With r²SCAN, we obtain for Ba3SrZn2W2O12 (R3m) a net magnetic moment μ of 0.0 μB per atom.
With r2SCAN+rVV10, we obtain for stannite Ag2CdGeSe4 (I-42m) a net magnetic moment μ of 0.0 μB per atom.
With GGA-PBE, we obtain for Be2Nb3 (P4/mbm) a net magnetic moment μ of 0.0 μB per atom.
Calculations on Sr2GeO4 (P2_1/c) with r²SCAN yield a net magnetic moment μ of 0.0 μB per atom.
With r²SCAN, we obtain for BaRhIn3 (Pm-3m) a net magnetic moment μ of 0.0 μB per atom.
With r2SCAN+rVV10, we obtain for PdTeBr8 (C2/m) a net magnetic moment μ of 0.0 μB per atom.
With r²SCAN, we obtain for CaMg2Ag (Cmcm) a net magnetic moment μ of 0.0 μB per atom.
With r2SCAN+U, we obtain for RuFeMg2O6 (R32) a net magnetic moment μ of 0.0 μB per atom.
With GGA-PBEsol, we obtain for PbF2 (P6_3mc) a net magnetic moment μ of 0.0 μB per atom.
With HSE, we obtain for AgNa5Sb2S6 (Pm) a net magnetic moment μ of 0.0 μB per atom.
With GGA-PBE, we obtain for HgTl2I4 (I-4) a net magnetic moment μ of 0.0 μB per atom.
With r2SCAN+D4, we obtain for ScSCl (Pmmn) a net magnetic moment μ of 0.0 μB per atom.
With r2SCAN+rVV10, we obtain for NdAgSe2 (R-3m) (remark: 4f moments left out) a net magnetic moment μ of 0.0 μB per atom.
With r²SCAN, we obtain for NbTc (Pm-3m) a net magnetic moment μ of 0.0 μB per atom.
Calculations on SnClF (Pna2_1) with r2SCAN+rVV10 yield a net magnetic moment μ of 0.0 μB per atom.
Calculations on ZrCe2O6 (P-3m1) with r²SCAN yield a net magnetic moment μ of 0.0 μB per atom.
Calculations on IrRaSb (P2_13) with GGA-PBEsol yield a net magnetic moment μ of 0.0 μB per atom.
With r²SCAN, we obtain for ReTi (Pm-3m) a net magnetic moment μ of 0.0 μB per atom.
Calculations on SrCd2Ge2 (I4/mmm) with r²SCAN yield a net magnetic moment μ of 0.0 μB per atom.
Calculations on NiAg2Al (F-43m) (on the lattice of NiCu2Al) with r²SCAN yield a net magnetic moment μ of 0.0 μB per atom.
With r²SCAN, we obtain for K2CuAlF6 (Fm-3m) a net magnetic moment μ of 0.0 μB per atom.
Calculations on H6Si2O (Cmc2_1) with r2SCAN+D4 yield a net magnetic moment μ of 0.0 μB per atom.
With r²SCAN, we obtain for PdNaK (P6_3/mmc) a net magnetic moment μ of 0.0 μB per atom.
With r2SCAN+U, we obtain for K2Ni2Se3O9 (R3m) a net magnetic moment μ of 0.0 μB per atom.
Calculations on B1 BeO with r²SCAN yield a net magnetic moment μ of 0.0 μB per atom.
With r²SCAN, we obtain for ZrAuTlTe3 (Cmc2_1) a net magnetic moment μ of 0.0 μB per atom.
With r²SCAN, we obtain for CuGePSe (R3m) a net magnetic moment μ of 0.0 μB per atom.
Calculations on Cr2VTiC4 (P-3m1) with r²SCAN yield a net magnetic moment μ of 0.0 μB per atom.
With r²SCAN, we obtain for TiOF (I41md) a net magnetic moment μ of 0.3 μB per atom.
Calculations on Sm2OTeF2 (P6_3/m) with r²SCAN (remark: 4f moments left out) yield a net magnetic moment μ of 0.0 μB per atom.
With r²SCAN, we obtain for VTaLi2O6 (R3) a net magnetic moment μ of 0.0 μB per atom.
Calculations on RbMn2CuAs2 (I4/mmm) with r2SCAN+rVV10 yield a net magnetic moment μ of 0.0 μB per atom.